Simulation summary

Formula & Space group & System & Functional & Result \\
\hline
rhombohedral ReF$_{6}$ & #148 & at 1 GPa & r2SCAN+D3(BJ) & change in volume -6.371 % \\
tetragonal AgLaOSe & #129 & - & MS1 & calculated smallest direct gap 1.598 eV \\
Sc3Zr & P63/mmc & - & HSE & calculated band gap 0.00 eV \\
monoclinic CaRbPS$_{4}$ & #11 & (011) facet & r²SCAN & surface energy 0.20 J/m² \\